An atomically thin sheet of SeTeW (P6$_3$mc) (1-layer) was studied in PBE+D3(BJ), where its cleavage energy equals 0.63 J/m².

RuSe$_2$ (ruthenium diselenide) (Pnnm) was studied in PET-OMAD-S (machine-learned potential), where its shear modulus (Hill average) equals 77.38 GPa, its Young's modulus (Hill average) equals 194.6 GPa, its Poisson's ratio (Hill average) equals 0.258, its longitudinal speed of sound in a polycrystal equals 5.442 km/s, its transverse speed of sound in a polycrystal equals 3.110 km/s and its elastic Debye temperature equals 393.2 K.

Within HSE06, ClF$_2$H (Cmc2$_1$) is found to have a calculated least direct gap of 4.75 eV.

fcc lithium was studied in PBEsol, where its bulk modulus equals 14 GPa. In the lab, Li (Im-3m) shows a bulk modulus of 11.556 GPa (isothermal, piston-cylinder compression).

Within LDA, an atomically thin sheet of H$_3$MnSn (Cmcm) (1-layer) is found to have a cleavage energy of 0.34 J/m².

Within PBE, Ag$_2$Cs$_2$HfTe$_4$ (P4$_2$/mcm) (NM calculation) is found to have an energy of formation of -0.79 eV per atom.

Within r²SCAN+rVV10, CI$_2$W (Imm2) is found to have a net moment of 0.00 μB per atom.

Within r²SCAN+rVV10, IRhTe (C2/m) is found to have an exfoliation energy of 18.0 meV/Å².

ClLuTe (Pmmn) was studied in derived from a calculation of effective masses (r²SCAN on HSE06+D3's structure, without spin-orbit coupling), where its mean hole mass within the layers in r2SCAN equals 0.29 mₑ.

Mo3Al2C (P4132) was studied in r²SCAN, from the Fermi surface, where its mean plasma frequency equals 2.16 eV.

Within r2SCAN, AsGe$_2$La$_3$Ni$_2$ (R-3m) is found to have a volume of 23.3 Å³ per atom.

CoB (Cmcm) was studied in r2SCAN, where its density equals 7.60 g/cm³, its energy above competing phases equals 20 meV/atom, its cohesive energy equals 5.73 eV/atom and its states at Fermi level equals 0.31 per eV per atom. Experimentally, CoB (orthorhombic, Pnma) has a density of 7.25 g/cm³.

Within r2SCAN, PSi$_2$U$_7$ (Cm) is found to have a calculated band gap of 0.00 eV.

Within PBEsol, CuIn$_2$ (P-3m1) is found to have a density of states within about 0.2 eV of the Fermi level of 0.346 states/eV per atom, a shear modulus (Hill average) of 16.49 GPa, a Young's modulus (Hill average) of 45.48 GPa, an elastic constant C11 of 70.79 GPa, an elastic constant C12 of 52.36 GPa and an elastic constant C13 of 51.89 GPa.

AgCuGa (P3m1) was studied in PET-OMat-S (machine-learned potential), where its shear modulus (Hill average) equals 20.61 GPa, its Young's modulus (Hill average) equals 57.50 GPa, its elastic constant C11 equals 114.3 GPa, its elastic constant C12 equals 81.57 GPa, its elastic constant C13 equals 70.95 GPa and its elastic constant C33 equals 146.6 GPa.

BCHf$_2$ (R-3m) was studied in PBEsol, where its resistivity from phonons at 300 K (in the basal plane) equals 8.065 μΩ cm, its resistivity from phonons at 300 K (along c) equals 15.36 μΩ cm, its electron-phonon coupling constant λ equals 0.320 and its electrons' mean free path at 300 K equals 12.24 nm.